1. a-Ge$_5$Te$_{66}$Se$_{29}$: r2SCAN+rVV10 (remark: a learned potential made the glass) isochoric specific heat capacity from harmonic phonons at 500 K 0.223 J/g·K, isochoric specific heat capacity from harmonic phonons at 600 K 0.223 J/g·K
2. amorphous Sn56Si30Al14 oxide: r2SCAN+rVV10 (remark: a learned potential made the glass) isochoric specific heat capacity from harmonic phonons at 500 K 0.566 J/g·K, isochoric specific heat capacity from harmonic phonons at 600 K 0.592 J/g·K
3. a-Sn$_{12}$Ge$_{35}$S$_{53}$: r2SCAN+rVV10 (remark: a learned potential made the glass) isochoric specific heat capacity from harmonic phonons at 500 K 0.426 J/g·K, isochoric specific heat capacity from harmonic phonons at 600 K 0.430 J/g·K
4. amorphous Zn69W19Sn12 oxide: r2SCAN+rVV10 (remark: a learned potential made the glass) isochoric specific heat capacity from harmonic phonons at 500 K 0.473 J/g·K, isochoric specific heat capacity from harmonic phonons at 600 K 0.488 J/g·K
5. a-Si$_{0.68}$B$_{0.32}$O$_{0.736}$N$_{0.736}$: r2SCAN+rVV10 (remark: a learned potential made the glass) isochoric specific heat capacity from harmonic phonons at 100 K 0.219 J/g·K, isochoric specific heat capacity from harmonic phonons at 150 K 0.375 J/g·K, isochoric specific heat capacity from harmonic phonons at 200 K 0.517 J/g·K, isochoric specific heat capacity from harmonic phonons at 250 K 0.641 J/g·K, isochoric specific heat capacity from harmonic phonons at 300 K 0.749 J/g·K, isochoric specific heat capacity from harmonic phonons at 400 K 0.916 J/g·K
6. amorphous Fe73P18Hf9: DFT-r2SCAN (remark: a learned potential made the glass) isochoric specific heat capacity from harmonic phonons at 500 K 0.386 J/g·K, isochoric specific heat capacity from harmonic phonons at 600 K 0.390 J/g·K
7. amorphous Zr58Al37Ti5 oxide: r2SCAN+rVV10 (remark: a learned potential made the glass) isochoric specific heat capacity from harmonic phonons at 500 K 0.650 J/g·K, isochoric specific heat capacity from harmonic phonons at 600 K 0.675 J/g·K
8. a-Sb$_{20}$Te$_{20}$Se$_{60}$ (at.%): r2SCAN+rVV10 (remark: a learned potential made the glass) isochoric specific heat capacity from harmonic phonons at 500 K 0.253 J/g·K, isochoric specific heat capacity from harmonic phonons at 600 K 0.254 J/g·K
9. amorphous 75Al$_2$O$_3$·25P$_2$O$_5$: r2SCAN+rVV10 (remark: a learned potential made the glass) isochoric specific heat capacity from harmonic phonons at 500 K 0.989 J/g·K, isochoric specific heat capacity from harmonic phonons at 600 K 1.05 J/g·K
10. a-Si$_{0.79}$Mg$_{0.21}$O$_{1.392}$N$_{0.265}$: r2SCAN+rVV10 (remark: a learned potential made the glass) isochoric specific heat capacity from harmonic phonons at 500 K 0.988 J/g·K, isochoric specific heat capacity from harmonic phonons at 600 K 1.05 J/g·K
11. a-Al$_{0.62}$Ba$_{0.2}$Si$_{0.18}$O$_{0.841}$N$_{0.433}$: r2SCAN+rVV10 (remark: a learned potential made the glass) isochoric specific heat capacity from harmonic phonons at 100 K 0.197 J/g·K, isochoric specific heat capacity from harmonic phonons at 150 K 0.308 J/g·K, isochoric specific heat capacity from harmonic phonons at 200 K 0.404 J/g·K, isochoric specific heat capacity from harmonic phonons at 250 K 0.483 J/g·K, isochoric specific heat capacity from harmonic phonons at 300 K 0.546 J/g·K, isochoric specific heat capacity from harmonic phonons at 400 K 0.634 J/g·K
12. a-Si$_{19}$Te$_{81}$: r2SCAN+rVV10 (remark: a learned potential made the glass) isochoric specific heat capacity from harmonic phonons at 500 K 0.225 J/g·K, isochoric specific heat capacity from harmonic phonons at 600 K 0.226 J/g·K
13. amorphous 64.9SiO$_2$·21.6Al$_2$O$_3$·13.5B$_2$O$_3$: r2SCAN+rVV10 (remark: a learned potential made the glass) isochoric specific heat capacity from harmonic phonons at 500 K 1.02 J/g·K, isochoric specific heat capacity from harmonic phonons at 600 K 1.09 J/g·K
14. amorphous Si55K30B15 oxide: r2SCAN+rVV10 (remark: a learned potential made the glass) isochoric specific heat capacity from harmonic phonons at 100 K 0.336 J/g·K, isochoric specific heat capacity from harmonic phonons at 150 K 0.471 J/g·K, isochoric specific heat capacity from harmonic phonons at 200 K 0.581 J/g·K, isochoric specific heat capacity from harmonic phonons at 250 K 0.672 J/g·K, isochoric specific heat capacity from harmonic phonons at 300 K 0.748 J/g·K, isochoric specific heat capacity from harmonic phonons at 400 K 0.866 J/g·K
15. a-Ag$_{11}$Ge$_{20}$Se$_{47}$S$_{22}$: r2SCAN+rVV10 (remark: a learned potential made the glass) isochoric specific heat capacity from harmonic phonons at 500 K 0.344 J/g·K, isochoric specific heat capacity from harmonic phonons at 600 K 0.347 J/g·K
16. a-(In$_2$O$_3$)$_{0.518}$(Ga$_2$O$_3$)$_{0.268}$(SnO$_2$)$_{0.214}$: r2SCAN+rVV10 (remark: a learned potential made the glass) isochoric specific heat capacity from harmonic phonons at 100 K 0.173 J/g·K, isochoric specific heat capacity from harmonic phonons at 150 K 0.252 J/g·K, isochoric specific heat capacity from harmonic phonons at 200 K 0.313 J/g·K, isochoric specific heat capacity from harmonic phonons at 250 K 0.358 J/g·K, isochoric specific heat capacity from harmonic phonons at 300 K 0.390 J/g·K, isochoric specific heat capacity from harmonic phonons at 400 K 0.431 J/g·K
17. amorphous Fe71Hf14Co9Si6: DFT-r2SCAN (remark: a learned potential made the glass) isochoric specific heat capacity from harmonic phonons at 100 K 0.196 J/g·K, isochoric specific heat capacity from harmonic phonons at 150 K 0.259 J/g·K, isochoric specific heat capacity from harmonic phonons at 200 K 0.291 J/g·K, isochoric specific heat capacity from harmonic phonons at 250 K 0.309 J/g·K, isochoric specific heat capacity from harmonic phonons at 300 K 0.319 J/g·K, isochoric specific heat capacity from harmonic phonons at 400 K 0.331 J/g·K
18. amorphous Sn76Zn24 oxide: r2SCAN+rVV10 (remark: a learned potential made the glass) isochoric specific heat capacity from harmonic phonons at 100 K 0.167 J/g·K, isochoric specific heat capacity from harmonic phonons at 150 K 0.248 J/g·K, isochoric specific heat capacity from harmonic phonons at 200 K 0.311 J/g·K, isochoric specific heat capacity from harmonic phonons at 250 K 0.357 J/g·K, isochoric specific heat capacity from harmonic phonons at 300 K 0.392 J/g·K, isochoric specific heat capacity from harmonic phonons at 400 K 0.435 J/g·K
19. amorphous 58HfO$_2$·42SrO: r2SCAN+rVV10 (remark: a learned potential made the glass) isochoric specific heat capacity from harmonic phonons at 500 K 0.355 J/g·K, isochoric specific heat capacity from harmonic phonons at 600 K 0.364 J/g·K
20. a-(In$_2$O$_3$)$_{0.67}$(Ga$_2$O$_3$)$_{0.33}$: r2SCAN+rVV10 (remark: a learned potential made the glass) isochoric specific heat capacity from harmonic phonons at 100 K 0.176 J/g·K, isochoric specific heat capacity from harmonic phonons at 150 K 0.255 J/g·K, isochoric specific heat capacity from harmonic phonons at 200 K 0.315 J/g·K, isochoric specific heat capacity from harmonic phonons at 250 K 0.360 J/g·K, isochoric specific heat capacity from harmonic phonons at 300 K 0.392 J/g·K, isochoric specific heat capacity from harmonic phonons at 400 K 0.432 J/g·K
21. Ni$_{71}$Hf$_{15}$Al$_{14}$ metallic glass: DFT-r2SCAN (remark: a learned potential made the glass; some cells are partly ordered) isochoric specific heat capacity from harmonic phonons at 100 K 0.197 J/g·K, isochoric specific heat capacity from harmonic phonons at 150 K 0.258 J/g·K, isochoric specific heat capacity from harmonic phonons at 200 K 0.290 J/g·K, isochoric specific heat capacity from harmonic phonons at 250 K 0.308 J/g·K, isochoric specific heat capacity from harmonic phonons at 300 K 0.318 J/g·K, isochoric specific heat capacity from harmonic phonons at 400 K 0.329 J/g·K
22. amorphous 62.3HfO$_2$·16.9Y$_2$O$_3$·13Al$_2$O$_3$·7.8ZrO$_2$: r2SCAN+rVV10 (remark: a learned potential made the glass) isochoric specific heat capacity from harmonic phonons at 500 K 0.415 J/g·K, isochoric specific heat capacity from harmonic phonons at 600 K 0.430 J/g·K
23. amorphous 46.2Ta$_2$O$_5$·30.8BaO·7.7La$_2$O$_3$·15.4SiO$_2$: r2SCAN+rVV10 (remark: a learned potential made the glass) isochoric specific heat capacity from harmonic phonons at 100 K 0.144 J/g·K, isochoric specific heat capacity from harmonic phonons at 150 K 0.202 J/g·K, isochoric specific heat capacity from harmonic phonons at 200 K 0.246 J/g·K, isochoric specific heat capacity from harmonic phonons at 250 K 0.280 J/g·K, isochoric specific heat capacity from harmonic phonons at 300 K 0.306 J/g·K, isochoric specific heat capacity from harmonic phonons at 400 K 0.341 J/g·K
24. amorphous Sb43S57: r2SCAN+rVV10 (remark: a learned potential made the glass) isochoric specific heat capacity from harmonic phonons at 100 K 0.224 J/g·K, isochoric specific heat capacity from harmonic phonons at 150 K 0.276 J/g·K, isochoric specific heat capacity from harmonic phonons at 200 K 0.304 J/g·K, isochoric specific heat capacity from harmonic phonons at 250 K 0.319 J/g·K, isochoric specific heat capacity from harmonic phonons at 300 K 0.329 J/g·K, isochoric specific heat capacity from harmonic phonons at 400 K 0.339 J/g·K
25. a-Zr$_{16.67}$Ti$_{16.67}$O$_{66.67}$ (at.%): r2SCAN+rVV10 (remark: a learned potential made the glass) isochoric specific heat capacity from harmonic phonons at 500 K 0.652 J/g·K, isochoric specific heat capacity from harmonic phonons at 600 K 0.676 J/g·K
26. a-(TiO$_2$)$_{0.1}$(TeO$_2$)$_{0.9}$: r2SCAN+rVV10 (remark: a learned potential made the glass) isochoric specific heat capacity from harmonic phonons at 500 K 0.445 J/g·K, isochoric specific heat capacity from harmonic phonons at 600 K 0.459 J/g·K
27. a-Ge$_{18}$Te$_{52}$S$_{30}$: r2SCAN+rVV10 (remark: a learned potential made the glass; the alloy has partly unmixed) isochoric specific heat capacity from harmonic phonons at 500 K 0.273 J/g·K, isochoric specific heat capacity from harmonic phonons at 600 K 0.275 J/g·K
28. amorphous 67.9ZrO$_2$·19.1Ta$_2$O$_5$·4.3Nb$_2$O$_5$·8.6TiO$_2$: r2SCAN+rVV10 (remark: a learned potential made the glass) isochoric specific heat capacity from harmonic phonons at 500 K 0.466 J/g·K, isochoric specific heat capacity from harmonic phonons at 600 K 0.482 J/g·K
29. a-Ga$_6$Ge$_{37}$Te$_{57}$: r2SCAN+rVV10 (remark: a learned potential made the glass) isochoric specific heat capacity from harmonic phonons at 100 K 0.189 J/g·K, isochoric specific heat capacity from harmonic phonons at 150 K 0.214 J/g·K, isochoric specific heat capacity from harmonic phonons at 200 K 0.225 J/g·K, isochoric specific heat capacity from harmonic phonons at 250 K 0.230 J/g·K, isochoric specific heat capacity from harmonic phonons at 300 K 0.233 J/g·K, isochoric specific heat capacity from harmonic phonons at 400 K 0.236 J/g·K
30. W$_{52}$Ni$_{37}$Al$_{11}$ metallic glass: DFT-r2SCAN (remark: a learned potential made the glass; some cells are partly ordered) isochoric specific heat capacity from harmonic phonons at 500 K 0.202 J/g·K, isochoric specific heat capacity from harmonic phonons at 600 K 0.204 J/g·K
31. a-Hf$_{0.76}$Zr$_{0.17}$Y$_{0.07}$O$_{0.843}$N$_{0.748}$: r2SCAN+rVV10 (remark: a learned potential made the glass) isochoric specific heat capacity from harmonic phonons at 500 K 0.318 J/g·K, isochoric specific heat capacity from harmonic phonons at 600 K 0.329 J/g·K
32. a-Si$_{10}$B$_{78}$H$_{12}$ (at.%, 2.146 g/cm3): r2SCAN+rVV10 (remark: a learned potential made the glass) isochoric specific heat capacity from harmonic phonons at 100 K 0.205 J/g·K, isochoric specific heat capacity from harmonic phonons at 150 K 0.427 J/g·K, isochoric specific heat capacity from harmonic phonons at 200 K 0.667 J/g·K, isochoric specific heat capacity from harmonic phonons at 250 K 0.894 J/g·K, isochoric specific heat capacity from harmonic phonons at 300 K 1.09 J/g·K, isochoric specific heat capacity from harmonic phonons at 400 K 1.39 J/g·K